{"compound": "La3Rh4Ga2", "space_group": "C2/m", "method": "r²SCAN", "V_zz(Ga) [×10²¹ V/m²]": 8.53, "EFG asymmetry parameter η at the Ga site": 0.31, "Ga quadrupolar coupling magnitude [MHz]": 35.3, "maximum gallium nuclear quadrupole resonance (NQR) frequency [MHz]": 17.9}
{"compound": "Ag2 Nd1 Si2", "space_group": "I4/mmm, no. 139", "method": "r²SCAN", "V_zz(Ag) [×10²¹ V/m²]": -3.78, "EFG asymmetry parameter η at the Ag site": 0.00, "V_zz(Si) [×10²¹ V/m²]": 0.84, "EFG asymmetry parameter η at the Si site": 0.00}
{"compound": "Au6 La2 Si3", "space_group": "P6̄2m, no. 189", "method": "r²SCAN", "V_zz(La) [×10²¹ V/m²]": 3.58, "EFG asymmetry parameter η at the La site": 0.00, "La quadrupolar coupling magnitude [MHz]": 17.8, "maximum lanthanum nuclear quadrupole resonance (NQR) frequency [MHz]": 3.82, "V_zz(Si) [×10²¹ V/m²]": -0.74}
{"compound": "Cs2 O7 Pu2 Sr1", "space_group": "Aem2, no. 39", "method": "r2SCAN+U", "V_zz(Cs) [×10²¹ V/m²]": 4.50, "EFG asymmetry parameter η at the Cs site": 0.91, "Cs quadrupolar coupling magnitude [MHz]": 0.373, "maximum cesium nuclear quadrupole resonance (NQR) frequency [MHz]": 0.073, "V_zz(Sr) [×10²¹ V/m²]": 5.18, "EFG asymmetry parameter η at the Sr site": 0.26}
{"compound": "Fr2Rh3O4", "space_group": "Fmmm", "method": "r²SCAN", "V_zz(Fr) [×10²¹ V/m²]": 14.7, "EFG asymmetry parameter η at the Fr site": 0.25, "V_zz(O) [×10²¹ V/m²]": -2.13, "EFG asymmetry parameter η at the O site": 0.03, "O quadrupolar coupling magnitude [MHz]": 1.32, "maximum oxygen nuclear quadrupole resonance (NQR) frequency [MHz]": 0.396}
{"compound": "ytterbium selenite fluoride (Yb(SeO₃)F)", "space_group": "P2₁/c, no. 14", "method": "r²SCAN", "V_zz(Se) [×10²¹ V/m²]": -36.1, "EFG asymmetry parameter η at the Se site": 0.20, "V_zz(F) [×10²¹ V/m²]": 4.29, "EFG asymmetry parameter η at the F site": 0.53}
{"compound": "Ga1 N1 Sb1 Sc4", "space_group": "Cmcm, no. 63", "method": "r²SCAN", "V_zz(Ga) [×10²¹ V/m²]": -1.84, "EFG asymmetry parameter η at the Ga site": 0.13, "Ga quadrupolar coupling magnitude [MHz]": 7.59, "maximum gallium nuclear quadrupole resonance (NQR) frequency [MHz]": 3.81, "V_zz(Sb) [×10²¹ V/m²]": -5.19, "EFG asymmetry parameter η at the Sb site": 0.23}
{"compound": "Ga1 Ni9 Sb2", "space_group": "P4/mmm, no. 123", "method": "r²SCAN", "V_zz(Ga) [×10²¹ V/m²]": -0.14, "EFG asymmetry parameter η at the Ga site": 0.00, "Ga quadrupolar coupling magnitude [MHz]": 0.570, "maximum gallium nuclear quadrupole resonance (NQR) frequency [MHz]": 0.285, "V_zz(Sb) [×10²¹ V/m²]": 1.76, "EFG asymmetry parameter η at the Sb site": 0.00}
{"compound": "Co1 Fe1 Si2 Zr1", "space_group": "I4̄m2, no. 119", "method": "r²SCAN", "V_zz(Co) [×10²¹ V/m²]": 0.58, "EFG asymmetry parameter η at the Co site": 0.00, "Co quadrupolar coupling magnitude [MHz]": 5.85, "maximum cobalt nuclear quadrupole resonance (NQR) frequency [MHz]": 1.25, "V_zz(Si) [×10²¹ V/m²]": 1.59, "EFG asymmetry parameter η at the Si site": 0.52}
{"compound": "Ca2 Co3 Cu1 O12 Sr2", "space_group": "Pm, no. 6", "method": "r2SCAN+U", "V_zz(Cu) [×10²¹ V/m²]": 2.54, "EFG asymmetry parameter η at the Cu site": 0.11, "Cu quadrupolar coupling magnitude [MHz]": 13.5, "maximum copper nuclear quadrupole resonance (NQR) frequency [MHz]": 6.76}
{"compound": "Hf4CoN2", "space_group": "Cmcm", "method": "r²SCAN", "V_zz(Co) [×10²¹ V/m²]": 7.94, "EFG asymmetry parameter η at the Co site": 0.32, "Co quadrupolar coupling magnitude [MHz]": 80.7, "maximum cobalt nuclear quadrupole resonance (NQR) frequency [MHz]": 17.1, "V_zz(N) [×10²¹ V/m²]": -0.33, "EFG asymmetry parameter η at the N site": 0.74}
{"compound": "Hf1 In2 Mg1", "space_group": "P4/mmm, no. 123", "method": "r²SCAN", "V_zz(Mg) [×10²¹ V/m²]": 1.55, "EFG asymmetry parameter η at the Mg site": 0.00, "Mg quadrupolar coupling magnitude [MHz]": 7.44, "maximum magnesium nuclear quadrupole resonance (NQR) frequency [MHz]": 2.23, "V_zz(In) [×10²¹ V/m²]": 13.4, "EFG asymmetry parameter η at the In site": 0.76}
{"compound": "Ba1 Ga1 Rh1", "space_group": "P4/nmm, no. 129", "method": "r2SCAN+rVV10", "V_zz(Ga) [×10²¹ V/m²]": -1.44, "EFG asymmetry parameter η at the Ga site": 0.00, "Ga quadrupolar coupling magnitude [MHz]": 5.95, "maximum gallium nuclear quadrupole resonance (NQR) frequency [MHz]": 2.97}
{"compound": "P14 Sr1 Zn1", "space_group": "Pnma, no. 62", "method": "r²SCAN", "V_zz(Sr) [×10²¹ V/m²]": 4.10, "EFG asymmetry parameter η at the Sr site": 0.53, "Sr quadrupolar coupling magnitude [MHz]": 30.2, "maximum strontium nuclear quadrupole resonance (NQR) frequency [MHz]": 4.92, "V_zz(Zn) [×10²¹ V/m²]": -2.83, "EFG asymmetry parameter η at the Zn site": 0.01}
{"compound": "Al7 Ca1 Zn5", "space_group": "Imm2, no. 44", "method": "r²SCAN", "V_zz(Ca) [×10²¹ V/m²]": -0.62, "EFG asymmetry parameter η at the Ca site": 0.98, "Ca quadrupolar coupling magnitude [MHz]": 0.614, "maximum calcium nuclear quadrupole resonance (NQR) frequency [MHz]": 0.118}
{"compound": "elpasolite Cs₂LiCeCl₆", "method": "r2SCAN+U", "V_zz(Cs) [×10²¹ V/m²]": 0.00, "V_zz(Li) [×10²¹ V/m²]": 0.00, "V_zz(Ce) [×10²¹ V/m²]": 0.00, "V_zz(Cl) [×10²¹ V/m²]": 2.97, "EFG asymmetry parameter η at the Cl site": 0.00, "Cl quadrupolar coupling magnitude [MHz]": 5.87}